| compound | symmetry | system | theory | remark | result |
|---|---|---|---|---|---|
| Sn3Ti3Sc2 | P63/mcm | (0001) surface | r²SCAN | - | surface energy 0.97 J/m2 |
| monoclinic HfO2 | P21/c | Si on Hf's site | r2SCAN with HSE06 band edges | further charges may be stable | transition level above valence band (+1/0) 0.98 eV; transition level below conduction band (+1/0) 4.71 eV |
| Zn4Pt | Cm | - | r²SCAN | - | root-mean-square Fermi velocity 8.11 10⁵ m/s; plasma frequency along a 5.26 eV; plasma frequency along b 4.53 eV; plasma frequency along c 4.66 eV |
| TaNdBa2O6 | C2/m | - | HSE | 4f levels left out | calculated band gap 5.04 eV |
| Cr4NiZnS8 | F-43m | - | r²SCAN | - | other spins edge below the valence band top 0.26 eV; other spins edge above the conduction band bottom 0.38 eV |
| CaFrP | P4/nmm | - | r2SCAN+rVV10 | - | distance to the next valence band 0.00 eV |
| GaCu5Ni2 | Pbam | - | r²SCAN | - | colour CIELAB (L*) 85; colour CIELAB (a*) 0.00; colour CIELAB (b*) 6; colour CIELAB (C*) 6 |
| Yb2Pb | P63/mmc | (10-10) surface, ending in half a plane of Yb over YbPb | r²SCAN | - | work function 3.12 eV |
| MnCaF6 | R-3 | - | r2SCAN+U | - | magnetic moment 0.38 μB/atom |
| Al2ZrGe | I4/mmm | - | the RPA on the bulk modulus (on r2SCAN's orbitals) | - | bulk modulus by the RPA 109.4 GPa |
| In2Ca3As4 | Pnnm | at 300 K | r2SCAN+rVV10 | - | median speed (heat carriers along the worst direction) 1.6 km/s; median lifetime (heat carriers along the worst direction) 9.7 ps |
| TaMnIrPt | Pmmm | - | r2SCAN with spin–orbit coupling | - | spin magnetisation 0.56 T |
| Te2Se | P63mc | ultrathin sheet, 1 layer | SevenNet-l3i5+D3(BJ) (machine-learned potential) | - | cleavage energy 0.50 J/m2 |
| L21 AlVFe2 | - | - | r²SCAN | - | bulk modulus 239 GPa |
| AgPd4Ba2Ge3 | P-4m2 | - | r²SCAN | - | resistivity times mean free path along worst axis 35.1 ×10⁻¹⁶ Ω m² |
| V8Ta3Ti | P3m1 | neutral vanadium monovacancy (site 2 of 4), 36-atom cell | r²SCAN | - | density of states within about 0.4 eV of the Fermi level 1.194 states/eV per atom |
| MgAgF4 | P21/c | - | r²SCAN | - | distance to the next valence band of its spin 0.00 eV |
| Rb2PuI4Br2 | C2/m | - | r2SCAN+rVV10 | - | nearest neighbours (Pu–Br) 2.74 Å; nearest neighbours (Pu–I) 2.99 Å; nearest neighbours (Rb–Br) 3.45 Å |
| ScRhAs | P-62m | (10-10) surface, ending in half a plane of Rh over As | r²SCAN | - | work function 3.91 eV |
| PdTl2Br3F | Amm2 | - | r2SCAN+rVV10 | - | hole mass (along c) 0.54 m_e; hole mass (along b) 0.59 m_e; hole mass (along a) 0.60 m_e |
| LiNbO2 | P63/mmc | -1% biaxial strain in the (10-10) plane | HISS | - | lowest optical phonon at the zone centre (negative if imaginary) 74.44 cm⁻¹ |
| InGaSeS | P3m1 | - | HSE06+D3 | - | volume 26.0 Å³/atom |
| amorphous Al73Zr10Si9Li8 oxide | - | - | r2SCAN+rVV10 | a learned potential made the glass; this method failed its lab check; its conductivities tend to be low | Allen-Feldman thermal conductivity (100 K) 0.514 W/(m K); Allen-Feldman thermal conductivity (150 K) 0.794 W/(m K); Allen-Feldman thermal conductivity (200 K) 1.01 W/(m K); Allen-Feldman thermal conductivity (250 K) 1.17 W/(m K); Allen-Feldman thermal conductivity (400 K) 1.43 W/(m K); Allen-Feldman thermal conductivity (500 K) 1.52 W/(m K) |
| Co2CaSb2 | I4/mmm | (100) surface, 8.5 Å film | PBEsol+DMFT | - | largest lasting moment of a d shell in the paramagnet 1.102 μB; largest instantaneous moment of a d shell 1.615 μB; mass enhancement of the quasiparticles 2.462 |